Simulation summary

compound & space group & theory & m$_{h}$* in the heaviest direction [m_0] & m*$_{DOS}$,h [m_0] & N$_{v}$ at 300 K [cm⁻³] \\
\hline
Bi$_{2}$Gd$_{3}$O$_{8}$ & Cm, #8 & HSE06 hybrid DFT & 10 & 3.0 & 1.3e+20 \\